First-principles data

Compound	Symmetry	Functional	Density of electronic states g(E) within roughly 0.2 eV on either side of the Fermi level [states/eV per atom]	Spin polarisation near the Fermi level [%]	Largest atomic spin magnetic moment [μB]
rhombohedral LiMnC2O6	R-3, rhombohedral	r²SCAN	0.535	100	3.658